Simulation summary

Q: What does r2SCAN meta-GGA give for Sc<sub>4</sub>Co<sub>2</sub>In<sub>5</sub> in P2/m?
A: The mean field temperature is 750 K and the Curie Weiss temperature is 750 K.

Task: estimate the r2SCAN meta-GGA result for Hf<sub>2</sub>NiGa<sub>3</sub> in Cm.
Answer: states at the Fermi level 0.40 per eV per atom

Q: What does HSE06 hybrid DFT give for interstitial Dy in Dy2O3 in Ia-3?
A: The emission width at 300 K (hole capture at charge +2) is 0.57 eV.

Q: What does r2SCAN meta-GGA give for Mg2Pd2In in Fdd2?
A: The formation energy is -0.52 eV per atom.

Task: estimate the r2SCAN meta-GGA result for Ba3Ag2Si4 in C2/m.
Answer: states at the Fermi level per eV per atom of its element (Ba 5d) 0.67, states at the Fermi level per eV per atom of its element (Ag 4d) 0.080 and states at the Fermi level per eV per atom of its element (Si 3p) 0.58

Q: What does r²SCAN with spin–orbit coupling give for HfS<sub>2</sub> in P6<sub>3</sub>/mmc (remark: The undoped crystal's own electrons and holes change the coefficient by 10 μV/K or more up to 10¹⁸ per cm³ at 900 K, and the second set's often at heavier doping and lower temperature too. Those values hang on the gap, and on giving electrons and holes the same relaxation time. r2SCAN usually makes a gap too narrow. HSE06 gives these bands a gap of 1.82 eV)?
A: The undoped conductivity over relaxation time (900 K) is 0.0053 ×10¹⁸ per Ω m s.

Q: What does DFT (PBEsol) give for the SmMoRuSi<sub>2</sub>(001) surface in I-4m2?
A: The surface energy is 1.70 J/m².

Task: estimate the r²SCAN+U result for Cs<sub>2</sub>LiCeBr<sub>6</sub> elpasolite.
Answer: formation energy -2.11 eV per atom